Calculated properties

SbB3N4 (space group Cm) by ωB97X -> theoretical band-gap energy 4.8 eV